amorphous In44Ge24Si19Sn13 oxide / r2SCAN+rVV10 (remark: a learned potential made the glass) / mass per unit volume 5.487 g/cc / Young's modulus E 95.9 GPa / mean cation coordination number 5.16 / mean bond length ⟨d⟩ 1.994 Å / formation energy per atom -2.00 eV atom⁻¹